DFT results

PBE predicts that FeB-type NiY has a cell volume of 162.0 Å³ and a number of formula units Z of 4.
HSE06 gives Cd3Be3SeTe5 [P3m1] a unit cell volume of 329.8 Å³, a number of formula units Z of 1 and a volume per atom of 27.48 Å³.
revTPSS gives Y2Mo4O15 [P21/c] a unit cell volume of 683.3 Å³ and a number of atoms in the cell of 42.
r2SCAN gives Ca2K2PoO6 [C2/m] a unit cell volume of 375.3 Å³ and a number of atoms in the cell of 22.
HSE06 predicts that Zn4SeTe2S [Cm] has a unit cell volume of 401.9 Å³ and a number of formula units Z of 2.
r2SCAN predicts that silica (SiO2) [C2/m] has a unit cell volume (96 atoms) of 1897 Å³.
r2SCAN predicts that Fe4NiIr [P21/m] has a cell volume of 146.4 Å³ and a number of formula units Z of 2.
LDA predicts that ZrHfS4 [P-3m1] has a unit cell volume of 125.1 Å³ and a number of formula units Z of 1.
r2SCAN gives Cu4AsTe3 [Cmm2] a cell volume (32 atoms) of 720.0 Å³ and a volume per atom of 22.50 Å³.
r2SCAN predicts that Sn2Y2Sr [P4/mbm] has a unit cell volume (Z = 2) of 306.8 Å³ and a volume per atom of 30.68 Å³.
GFN1-xTB (tight binding) gives zinc-blende gallium arsenide [F-43m] a cell volume V of 192.7 Å³ and a number of atoms in the cell of 8.
SevenNet-l3i5 (machine-learned potential) gives AlCo4La [Cmmm] a unit cell volume (Z = 2) of 178.2 Å³.
r2SCAN predicts that Ba3Ag3Zn [C2/m] has a unit cell volume of 929.6 Å³ and a number of formula units Z of 4.
r2SCAN predicts that ZrScTe3 [R3m] has a volume of the conventional unit cell (hexagonal axes) of 458.6 Å³, a number of atoms in the cell of 15 and a volume per atom of 30.57 Å³.
r2SCAN predicts that Pt4NiMn3 [Cmmm] has a unit-cell volume of 228.2 Å³, a number of atoms in the cell of 16 and a volume per atom of 14.26 Å³.
r2SCAN gives Os3GaAlGe3 [P-4] a volume of the unit cell of 478.7 Å³ and a number of formula units Z of 4.
r2SCAN gives Ir3RuMn2 [P4/mmm] a unit cell volume of 82.32 Å³ and a number of atoms in the cell of 6.
PBEsol predicts that Ti2NbIn [P4/mmm] has a cell volume V (Z = 1) of 70.97 Å³.
MACE-MPA-0 (machine-learned potential) gives BAl3P3As [Pm] a volume of the unit cell of 154.2 Å³, a number of formula units Z of 1 and a volume per atom of 19.27 Å³.
PET-OMAD-S (machine-learned potential) predicts that ZnTeO4 [P2/c] has a cell volume V of 138.3 Å³ and a number of formula units Z of 2.
r2SCAN predicts that Sc3CN [P3m1] has a unit-cell volume of 75.50 Å³ and a number of formula units Z of 1.
PBE gives α-MnTe [P63/mmc] (remark: not the ground state) a cell volume of 91.74 Å³ and a number of atoms in the cell of 4.
vdW-DF3-opt2 gives Ga2Mo2LaC [P4/mmm] a unit cell volume (Z = 1) of 102.6 Å³.
PBEsol gives Sn3SiC4 [P-43m] a unit-cell volume of 114.6 Å³ and a number of atoms in the cell of 8.